Simulation summary

compound, space group, system, method, remark, result
cubic Cu2O(110) with a tetragonal GeO2(100) overlayer, -, -, r2SCAN+rVV10, -, minimum atom–atom distance between film and substrate 1.86 Å
CH3O3PPb, R-3, -, r2SCAN+rVV10, -, Pugh's ductility index (B/G) 1.38; longitudinal acoustic velocity 2.74 km s⁻¹; shear wave velocity 1.66 km s⁻¹; mean sound speed 1.84 km s⁻¹; Debye temperature 227 K; minimum phonon thermal conductivity 0.58 W/(m K)
amorphous ZrO2, -, C on Zr's site, DFT-HSE06, this method failed its lab check; a learned potential made the glass; the carrier often lies away from the defect, σ of ε(+1/0) − E_VBM over sites 0.26 eV; σ of ε(0/-1) − E_VBM over sites 0.26 eV; σ of ε(-1/-2) − E_VBM over sites 0.26 eV
As1 Mn7 O12 Sb1, Imma, -, r2SCAN+U, -, As 4s orbital occupancy per atom 0.5; occupied As 4s band center relative to the valence band maximum -11.03 eV; As 4p orbital occupancy per atom 1.2; occupied As 4p band center relative to the valence band maximum -7.35 eV; O 2p orbital occupancy per atom 5.2; occupied O 2p band center relative to the valence band maximum -4.47 eV
Au5 Cu1 Zn4, P4/mmm, -, DFT-r2SCAN, -, B0 140 GPa
Ag2 O4 Sc1 Y1, P-3m1, temp. 600 K, DFT-r2SCAN, -, lattice thermal conductivity along the a axis within a single 100 nm grain 3.5 W/(m K); b-axis lattice thermal conductivity of a single 100 nm grain 3.5 W/(m K); c-axis κph within one 100 nm crystallite 4.3 W/(m K)
Cr3Rh5, Cmmm, -, DFT-r2SCAN, -, formation enthalpy -0.1 eV/atom
Ag1 In1 S2, R-3m, conduction electrons, r2SCAN with spin–orbit coupling, "The undoped crystal's own electrons and holes change the coefficient by 10 μV/K or more up to 10¹⁹ per cm³ at 600 K and up to 10²⁰ at 900 K, and the second set's often at heavier doping and lower temperature too. Those values hang on the gap, and on giving electrons and holes the same relaxation time. r2SCAN usually makes a gap too narrow. HSE06 gives these bands a gap of 0.90 eV", (PF/τ)_max (300 K) 9.7 ×10¹⁰ W/(m K² s); (PF/τ)_max (600 K) 24 ×10¹⁰ W/(m K² s); (PF/τ)_max (900 K) 41 ×10¹⁰ W/(m K² s)